Compound; Space group; Theory; Unit cell volume [Å³]; Number of formula units Z
Li₂BeGeS₄; Pc; DFT-r2SCAN; 295.7; 2